Q: What does r2SCAN give for B3 BeSe?
A: The refractive index is 2.36.

Experimentally, B4C (R-3m) has a refractive index of 3.19 (at 18500 nm).
Q: What does BLYP give for monoclinic B4C (Cm) (remark: of the electrons alone, at long wavelengths)?
A: The refractive index is 2.60 and the birefringence is 0.0504.

Task: estimate the HSE06 result for green phase BaY2CuO5 (structure relaxed with r2SCAN+D3) (remark: on the structure from r²SCAN+D3, of the electrons alone, at long wavelengths).
Answer: refractive index 2.05 and birefringence 0.0541

Q: What does HSE06, on the structure from r²SCAN, of the electrons alone, at long wavelengths give for trirutile Ta2VO6?
A: The refractive index is 2.414 and the birefringence is 0.259.

In experiments on BiB3O6 (C2), the refractive index is 1.7585 (single crystal, least principal value).
Task: estimate the r²SCAN with independent particles and r²SCAN's gap, at long wavelengths result for α-BiB3O6 (single point on the r2SCAN geometry).
Answer: refractive index 1.86 and birefringence 0.127

In the lab, MgF2 (P42/mnm) shows a refractive index of 1.39 (at 500 nm, wavelength approximate) and a size of the birefringence of 0.012 (single crystal, at 589.3 nm).
Task: estimate the RPBE result for tetragonal MgF2 (remark: of the electrons alone, at long wavelengths).
Answer: refractive index 1.41 and birefringence 0.0135

Q: What does revPBE+D3 give for green phase BaTm2CuO5 (remark: of the electrons alone, at long wavelengths)?
A: The refractive index is 2.51 and the birefringence is 0.513.

Q: What does r²SCANh, of the electrons alone, at long wavelengths give for monoclinic Rb2TeS4 (P2_1/c)?
A: The refractive index is 1.986 and the birefringence is 0.384.